Simulation summary

Cs3NiO6 in No. 74 by r²SCAN+U => volume of the unit cell (40 atoms) 930.4 Å³, volume per atom 23.26 Å³
Ga2PtIrBa in No. 129 by r²SCAN+SOC => volume of the unit cell 205.0 Å³, number of formula units Z 2
HfNi5As in P4/mmm by vdW-DF2 => volume of the unit cell 101.3 Å³, number of formula units Z 1
MgBaSbH in No. 156 by DFT-PBEsol => volume of the unit cell 97.73 Å³, number of formula units Z 1